At the r²SCAN+rVV10 with HSE06 band edges level, Imma Zn2SnO4(101) [spinel (111)] on P-3m1 PtS2(0001) shows a valence offset (film less substrate) of -0.139 eV and a conduction offset (film less substrate) of 1.48 eV. According to r²SCAN+rVV10 with HSE06 band edges, an InGaAs2(100) [zincblende (110)]/SrN6(011) stack has a valence offset (film less substrate) of 2.54 eV and a conduction offset (film less substrate) of -1.81 eV. According to r²SCAN+rVV10 with HSE06 band edges, P42/mnm MgF2(101) on Pmc21 InGaN2(110) [wurtzite (10-10)] has a valence offset (film less substrate) of -4.61 eV and a conduction offset (film less substrate) of 3.43 eV. According to r²SCAN+rVV10 with HSE06 band edges, a HoAuSn(110)/Si(110) stack (remark: 4f levels left out) has a valence offset (film less substrate) of 0.457 eV and a conduction offset (film less substrate) of -0.618 eV.